Sn(NH3)Br2 [Cm] was studied in rev-vdW-DF2, where its total spin moment per formula unit equals 0.00 μB.
Within r2SCAN+U, Zn2VO4 [C2/m] is found to have a total spin moment per formula unit of 1.00 μB.
Within r2SCAN, Fe5Al [C2/m] is found to have a total spin moment per formula unit of 12.37 μB.
Zr4TlC3 [P63/mmc] was studied in PBEsol, where its total spin moment per formula unit equals 0.00 μB.
TiCu2As2 [P-3m1] was studied in r2SCAN, where its total spin moment per formula unit equals 0.00 μB.
GeS [Cmcm] was studied in r2SCAN+rVV10, where its total spin moment per formula unit equals 0.00 μB.
BaSmPt4 [F-43m] was studied in PBEsol+SOC (remark: other calculations of this phase find no net moment), where its total spin moment per formula unit equals 5.72 μB.
LaIr4B4 [P42/n] was studied in PBE, where its total spin moment per formula unit equals 0.00 μB.
MoRuCoAl [Pmmm] was studied in PBEsol (remark: another spin order may be lower), where its total spin moment per formula unit equals 1.60 μB.
V2Au3Zn [P4/mmm] was studied in r2SCAN, where its total spin moment per formula unit equals 0.00 μB.
Within r2SCAN, TiBiFe2O6 [R3] is found to have a total spin moment per formula unit of 0.01 μB.
Li3Ca2RuO6 [C2/m] was studied in r2SCAN, where its total spin moment per formula unit equals 0.00 μB.
ScNbC2 [R-3m] was studied in PBEsol, where its total spin moment per formula unit equals 0.00 μB.
Within optB86b-vdW, ZrBrCl4 [P-1] is found to have a total spin moment per formula unit of 0.00 μB.
Hg2GeTe4 [I-4] was studied in r2SCAN+rVV10, where its total spin moment per formula unit equals 0.00 μB.
ZrCo2Ni4 [I4/mmm] was studied in HISS, where its total spin moment per formula unit equals 4.68 μB.
Within r2SCAN+U, La2MgVO6 [P21/c] is found to have a total spin moment per formula unit of 1.0 μB.
Within LDA+SOC, CrFeSe2 [P-4m2] (remark: not the ground state) is found to have a total spin moment per formula unit of 2.53 μB.
Within HSE06, K2Se2O7 [C2/c] is found to have a total spin moment per formula unit of 0.00 μB.
NaNpSbO6 [P312] was studied in r2SCAN (remark: the magnetic order is undecided), where its total spin moment per formula unit equals 1.00 μB.
GeAs4Te7 [P-3m1] was studied in r2SCAN, where its total spin moment per formula unit equals 0.00 μB.
FeSi-type OsSi [P213] was studied in HSE06, where its total spin moment per formula unit equals 0.00 μB.
TaCuGeSi [P4/nmm] was studied in r2SCAN, where its total spin moment per formula unit equals 0.00 μB.
Within r2SCAN, Sc2TaCo3 [Cmmm] is found to have a total spin moment per formula unit of 2.16 μB.
elpasolite Cs2LiYCl6 was studied in r2SCAN+rVV10, where its total spin moment per formula unit equals 0.00 μB.
Within r2SCAN, Rb2Co3S4 [Ibam] is found to have a total spin moment per formula unit of 0.00 μB.
Within PBEsol+U, eskolaite (Cr2O3) is found to have a total spin moment per formula unit of 0.00 μB.
Within HSE06, Ba2NiP2 [I4/mmm] (remark: another spin order may be lower) is found to have a total spin moment per formula unit of 2.00 μB.
Within r2SCAN, LiScSb [F-43m] is found to have a total spin moment per formula unit of 0.00 μB.
AlReO4 [I-4m2] was studied in r2SCAN, where its total spin moment per formula unit equals 0.00 μB.
GdAsO4 [I41/amd] was studied in PBEsol+SOC (remark: other calculations of this phase find no net moment), where its total spin moment per formula unit equals 6.95 μB.
Within HSE06, Cs2UO4 [I4/mmm] is found to have a total spin moment per formula unit of 0.00 μB.